Simulation summary

According to DFT (r2SCAN), MoCoGa in I4mm has a total magnetic moment of 0.00 μB/formula unit.
According to DFT (r2SCAN), Ca$_5$Nb$_4$O$_{15}$ in P$\bar{3}$c1 has a magnetic moment of 0.00 μB per formula unit.
At the DFT (r2SCAN) level, GdTl$_3$ in Pm$\bar{3}$m shows a total spin moment of 0.00 μB per formula unit.
According to DFT (r2SCAN), ZrMnFe in Cmcm has a total spin moment of 4.0 μB/formula unit.
At the DFT (r2SCAN) level, ScCo$_4$Sb$_2$ in P4$_2$/mnm shows a net magnetic moment of 6.18 μB per formula unit.
At the DFT (r2SCAN) level, Sr6NdAl7O18 in R-3 (remark: 4f moments left out) shows a total magnetic moment of 0.00 μB per formula unit.
According to DFT (r2SCAN), ScAlSiO5 in Pnnm has a magnetic moment of 0.00 μB per formula unit.
According to DFT (r2SCAN), ThSi$_2$N$_4$ in I$\bar{4}$ has a net magnetic moment of 0.00 μB/formula unit.
At the r2SCAN+U level, cobalt(IV) oxide in Pa$\bar{3}$ (remark: the magnetic order is undecided) shows a magnetic moment of 0.00 μB per formula unit.
At the DFT (r2SCAN) level, KBS$_2$O$_8$ in P4/ncc shows a total magnetic moment of 0.00 μB/formula unit.
At the DFT (LDA) level, InHf$_3$N$_2$ in P6$_3$/mmc shows a magnetic moment per formula unit of 0.00 μB.
At the DFT (r2SCAN) level, GdTi$_3$Te$_6$ in R$\bar{3}$ shows a total magnetic moment per formula unit of 7.99 μB.
At the DFT (r2SCAN) level, Zr6NiZn2 in P-62m shows a total spin moment per formula unit of 1.29 μB.
At the DFT-PBEsol level, beta-nickel diphosphate (remark: other calculations of this phase find no net moment) shows a total spin moment of 4.00 μB/formula unit.
At the DFT (r2SCAN) level, CsCuRuF$_6$ in C2/c shows a total magnetic moment per formula unit of 0.00 μB.
According to r2SCAN+U, FeTi$_3$Nb$_2$O$_{12}$ in Cmmm has a net magnetic moment of 0.00 μB per formula unit.
According to DFT (r2SCAN), hexagonal TbCu2Ga3 in P6/mmm (remark: 4f moments left out) has a magnetic moment of 0.00 μB per formula unit.
At the DFT (r2SCAN) level, Fe$_3$Co in P4/mmm shows a total spin moment per formula unit of 9.77 μB.
At the DFT (r2SCAN) level, Li$_2$Sr$_3$CaY$_2$Mg$_{10}$N$_{12}$ in P3m1 shows a magnetic moment of 0.00 μB/formula unit.
At the revTPSS level, Ta$_7$B$_2$C$_6$ in P$\bar{3}$m1 shows a total spin moment of 0.00 μB/formula unit.
At the DFT-PBE level, calcium scandium oxide in Cmcm shows a net magnetic moment of 0.00 μB per formula unit.
At the r2SCAN+rVV10 level, NaCrSe$_2$ in R3m (remark: another spin order may be lower) shows a total magnetic moment of 3.0 μB/formula unit.
At the DFT (r2SCAN) level, AgZnSe$_2$ in P$\bar{4}$m2 shows a total magnetic moment of 0.00 μB per formula unit.
According to r2SCAN+rVV10, Sc8GeTe12 in P-3m1 has a total spin moment of 0.00 μB per formula unit.
At the optB86b-vdW level, NbSeI in F-43m (remark: the magnetic order is undecided) shows a net magnetic moment of 0.50 μB per formula unit.
At the r2SCAN+SOC level, Gd$_3$In$_3$Si in Imm2 (remark: another spin order may be lower) shows a magnetic moment of 22.81 μB/formula unit.
According to hybrid DFT (HSE06), LiNi$_3$Si$_2$O$_8$ in C2/m has a magnetic moment of 5.00 μB/formula unit.
According to DFT (r2SCAN), zircon-type scandium orthophosphate has a magnetic moment per formula unit of 0.00 μB.
At the BLYP level, Fe3CoSn8 in P422 (remark: not the ground state) shows a net magnetic moment of 5.62 μB/formula unit.
At the r2SCANh level, ReAlGe in I4mm shows a net magnetic moment of 0.00 μB/formula unit.
According to DFT-PBEsol, rhombohedral dichromium trisulfide has a magnetic moment of 0.00 μB per formula unit.
At the PBE0 level, CrZr$_7$(P$_2$O$_7$)$_8$ in P$\bar{1}$ (remark: the magnetic order is undecided) shows a total spin moment of 2.00 μB per formula unit.